At the DFT-r2SCAN level, monoclinic ordered Mo$_{0.5}$W$_{0.5}$Au$_5$ (#12) shows a cell volume V of 419.8 Å³ and a number of atoms in the cell of 24. At the PET-OMat-S (machine-learned potential) level, MnIrCuZn (F-43m) (remark: not the ground state) shows a cell volume V (16 atoms) of 216.8 Å³. According to DFT-r2SCAN, trigonal Pb$_2$SiGe$_3$ (#156) has a cell volume V of 329.2 Å³ and a number of formula units Z of 2. According to DFT-HSE06, double perovskite Sr$_2$CrNbO$_6$ has a cell volume V of 487.2 Å³ and a number of atoms in the cell of 40.